* AgVOF4 (#14), (001) surface plane: the study of adsorption in HSE06 (starting from r2SCAN's structures) HSE06 adsorption energy of CO -0.29 eV